Calculated properties

## PbAs2Te4 (space group C2/m)
DFT-HSE06 results
computed E<sub>g</sub>^dir: 1.03 eV